Calculated properties

crystal  symmetry  theory  total magnetic moment [μB per formula unit]
L10 NiPd  P4/mmm  DFT (r2SCAN)  1.21